First-principles data

According to DD-RSH-CAM, a lithium substitutional on cadmium in ordered Cd₀.₂₅Zn₀.₇₅O (space group Pmn2₁) (remark: further charges may be stable) has an ε(0/−) − E_v of 1.15 eV and an E_c − ε(0/−) of 1.96 eV. At the r2SCAN+rVV10 level, Cs₂Pd₃Se₄ (space group Fmmm) shows an effective mass of electrons of 1.00 m_0.